SiP3H [R3, #146]
functional: r²SCAN
shear modulus: 22 GPa
Young's modulus: 57 GPa

Ti4SnSiN2 [P-6m2]
functional: r²SCAN
shear modulus: 93.5 GPa
Young's modulus: 237 GPa
Poisson ratio: 0.27
density: 5.73 g/cm³
hydrostatic bulk modulus: 170 GPa
universal anisotropy index: 0.29

Sc5Se5S2 [C2/m, #12]
functional: r²SCAN
shear modulus: 41.5 GPa
Young's modulus: 106 GPa
Poisson ratio: 0.28
density: 4.44 g/cm³
hydrostatic bulk modulus: 79.5 GPa
universal anisotropy index: 0.53

CaAu4Cd2 [I4/mmm]
functional: r²SCAN
shear modulus: 25.8 GPa
Young's modulus: 71.0 GPa
Poisson ratio: 0.38
density: 12.3 g/cm³
hydrostatic bulk modulus: 94.9 GPa
universal anisotropy index: 0.69